Simulation summary

Q: What does HSE06 + SOC give for the InxGa1−xAs (x = 0.3125)–InxGa1−xAs (x = 0.4375) heterointerface grown on In0.375Ga0.625As(001)?
A: The conduction-band edge of In0.4375Ga0.5625As above that of In0.3125Ga0.6875As is -0.0188 eV, the valence-band edge of In0.3125Ga0.6875As above that of In0.4375Ga0.5625As is 0.00554 eV, the computed band gap of In0.3125Ga0.6875As is 0.736 eV and the computed band gap of In0.4375Ga0.5625As is 0.723 eV.

Q: What does r²SCAN give for Ba6PdAg3 (space group No. 14)?
A: The net spin moment is 0.04 Bohr magnetons per atom.

Q: What does r²SCAN+rVV10 give for RbPbPrBr6 (space group No. 163)?
A: The ab-plane effective electron mass is 12 m0 and the electron effective mass along [001] is 37 m0.

Q: What does PBEsol+DMFT at 600 K with a fixed double counting, paramagnetic give for Ti3Fe3Ir3Ga2Ge (space group No. 44) (double counting: fixed, bands: pbesol, kelvin: 600)?
A: The E_g (DMFT, paramagnetic) is 0.0 eV, the correlation-induced mass enhancement calculated with DMFT is 1.80, the DMFT Sommerfeld coefficient C_el/T per formula unit is 37.3 mJ/(mol K²), the largest screened local moment along one axis from paramagnetic DMFT is 0.62 μB and the maximum DMFT instantaneous local moment √⟨m_z²⟩ is 1.77 μB.